Calculated properties

r2SCAN+U run on rhombohedral CeGa3(BO3)4 (space group R32) finished: minimum boron–oxygen bond distance d_min = 1.36 Å, minimum gallium–oxygen bond distance d_min = 1.92 Å, minimum cerium–oxygen bond distance d_min = 2.41 Å
r²SCAN run on CoNiSi4 (space group R-3m) finished: minimum cobalt–silicon bond distance d_min = 2.28 Å, minimum nickel–silicon bond distance d_min = 2.32 Å
r²SCAN run on orthorhombic FeIr6Ga5 intermetallic (space group Immm) finished: minimum iridium–gallium bond distance d_min = 2.59 Å, minimum iron–iridium bond distance d_min = 2.62 Å
r2SCAN+rVV10 run on C8H10K2O10 (space group P21/c) finished: minimum hydrogen–oxygen bond distance d_min = 0.97 Å, minimum hydrogen–carbon bond distance d_min = 1.09 Å, minimum carbon–oxygen bond distance d_min = 1.23 Å, minimum potassium–oxygen bond distance d_min = 2.56 Å